{"formula": "TlAg2IrBr8", "sg": "P2/m", "xc": "HSE06 hybrid DFT", "calculated single-layer band gap [eV]": 1.26}
{"formula": "IrSi/Ge(001) contact", "xc": "r2SCAN with HSE06 band edges", "Φ_Bn [eV]": 0.592, "Φ_Bp [eV]": 0.0610}
{"formula": "tungsten telluride", "sg": "P-6m2", "xc": "HSE06 + spin-orbit coupling", "equilibrium electron-hole pair density of the undoped crystal at 600 K [cm⁻³]": 7.1e+15, "equilibrium electron-hole pair density of the undoped crystal at 900 K [cm⁻³]": 3.5e+17}
{"formula": "4Hb-tantalum(IV) sulfide", "xc": "r2SCAN+rVV10", "remark": "the magnetic order is undecided", "net magnetization [μB per atom]": 0.00}